Computed values

Compound  Method  Remark  Electronic dielectric constant  Static dielectric constant
Hf₂₈.₈Ba₆.₈O₆₄.₄ glass  r2SCAN+rVV10  a learned potential made the glass  4.04  17.5
Hf₃₁.₅Sc₃.₁O₆₀.₈N₄.₆ glass  r2SCAN+rVV10  a learned potential made the glass  4.62  20.7
amorphous Si50Al29Hf21 oxide  r2SCAN+rVV10  a learned potential made the glass  2.75  7.23
SiTeSe glass (atomic ratio Si:Te:Se = 32:63:5)  r2SCAN+rVV10  a learned potential made the glass  8.28  11.0
amorphous Zn50Ge30In20 oxide  r2SCAN+rVV10  a learned potential made the glass  3.75  11.2
an amorphous solid of 82.9% SiO2, 11.5% B2O3, 4.3% Na2O, 1.3% Al2O3 by moles  r2SCAN+rVV10  a learned potential made the glass  2.17  4.38
Hf₂₀.₆Y₁₄.₅Al₃.₁O₅₀N₁₁.₇ glass  r2SCAN+rVV10  a learned potential made the glass  4.56  19.8
SiNOH glass (atomic ratio Si:N:O:H = 30:14:10:46, ρ = 1.978 g/cm³)  r2SCAN+rVV10  a learned potential made the glass  3.45  5.43
La₁₈.₅Hf₁₁.₇Al₇.₅O₆₂.₃ glass  r2SCAN+rVV10  a learned potential made the glass  4.01  22.4
SnGeSiTe glass (atomic ratio Sn:Ge:Si:Te = 12:29:9:50)  r2SCAN+rVV10  a learned potential made the glass  16.8  33.5
Al₃₀.₃Si₆.₁Ti₁.₉O₆₁.₆ glass  r2SCAN+rVV10  a learned potential made the glass  2.85  8.66
Si₂₃La₁₀.₆B₁.₈O₆₄.₆ glass  r2SCAN+rVV10  a learned potential made the glass  2.84  9.52
La₂₅.₃Sr₁₈.₃O₅₆.₃ glass  r2SCAN+rVV10  a learned potential made the glass  3.88  22.6
amorphous Si77K14Mg9 oxide  r2SCAN+rVV10  a learned potential made the glass; the cells have voids  2.23  5.02
InGeAsSe glass (atomic ratio In:Ge:As:Se = 16:19:5:60)  r2SCAN+rVV10  a learned potential made the glass  8.10  15.5
Zr₁₅.₄Ta₈.₆Nb₆.₈O₆₉.₂ glass  r2SCAN+rVV10  a learned potential made the glass  4.58  21.8
GeSiTe₂ glass  r2SCAN+rVV10  a learned potential made the glass  13.2  21.4
Si₁₉.₅B₇.₇P₆.₄O₆₆.₄ glass  r2SCAN+rVV10  a learned potential made the glass  2.16  3.89
In₂₃.₁Sn₁₁.₅Zn₃.₈O₆₁.₅ glass  r2SCAN+rVV10  a learned potential made the glass  4.44  17.0
SiSe glass (atomic ratio Si:Se = 43:57)  r2SCAN+rVV10  a learned potential made the glass  5.46  7.06
amorphous Al76B18Si6 oxide  r2SCAN+rVV10  a learned potential made the glass  2.72  7.50
Ta₂₂.₂Ti₇.₄O₇₀.₄ glass  r2SCAN+rVV10  a learned potential made the glass  4.70  23.6
amorphous Al77La23 oxide  r2SCAN+rVV10  a learned potential made the glass  3.13  12.1